Calculated properties

formula & symmetry & system & theory & result \\
\hline
UHSBr & R3m & - & r2SCAN+rVV10 & exfoliation energy 18.4 meV/Å²; exfoliation energy 58 meV/atom; exfoliation energy from a better stacking 18.8 meV/Å²; layer step in vacuum level 1.14 eV; layer net moment 2 μB per formula unit \\
Co2(SeO3)(TeO3) & R3 & - & r2SCAN+U+rVV10 & exfoliation energy 19.4 meV/Å² \\
MgAl2S4 & P-3m1 & - & r2SCAN+rVV10 & exfoliation energy 15.1 meV/Å²; exfoliation energy without the dispersion term 2.72 meV/Å² \\
CdI2-type silicon(IV) sulfide & - & orbitals: S Si & r2SCAN+D3 & exfoliation energy 20.2 meV/Å²; share of S s at the top of a free layer's filled states 0.00 %; share of S p at the top of a free layer's filled states 93 %; share of Si s at the top of a free layer's filled states 0.00 %; share of Si p at the top of a free layer's filled states 4 %; share of S s at the bottom of a free layer's empty states 2 % \\
Ba6PN & C2/m & - & r2SCAN+rVV10 & exfoliation energy 38.7 meV/Å²; exfoliation energy 255 meV/atom; layer states at Fermi level 0.46 per eV per atom; layer work function 2.45 eV; layer net moment 1.93 μB per formula unit \\